Computed values

We ran r2SCAN meta-GGA on trigonal Hg$_{2}$Cd$_{2}$STe$_{3}$ (space group No. 156) and found that its cell volume V is 263.4 Å³ and its number of formula units Z is 1.

We ran r2SCAN meta-GGA on monoclinic Te$_{5}$Se (space group No. 13) and found that its cell volume V is 450.2 Å³, its number of atoms in the cell is 12 and its volume per atom is 37.52 Å³.

We ran r2SCAN meta-GGA on trigonal Li$_{15}$Mg$_{3}$N$_{7}$ (lithium magnesium nitride) (space group No. 156) and found that its cell volume V is 228.5 Å³ and its number of atoms in the cell is 25.

We ran r2SCAN meta-GGA on monoclinic Au$_{6}$ZnGe$_{2}$ (gold zinc germanide) (space group No. 12) and found that its cell volume V (Z = 2) is 326.5 Å³.

We ran GGA-PBE on hexagonal ZrWO$_{2}$ (zirconium tungsten oxide) (space group No. 174) and found that its cell volume V (Z = 3) is 145.3 Å³.

We ran PBE0 on Mg(IO3)2 (space group P21) and found that its cell volume V (Z = 2) is 276.5 Å³.

When tetragonal TiCd$_{2}$SiO$_{6}$ (space group No. 123) is calculated with SevenNet-l3i5 (machine-learned potential), the cell volume V is 105.6 Å³ and the number of formula units Z is 1.

When orthorhombic AlB$_{5}$As$_{6}$ (space group No. 38) is calculated with GFN1-xTB (tight binding), the cell volume V (24 atoms) is 418.3 Å³ and the volume per atom is 17.43 Å³.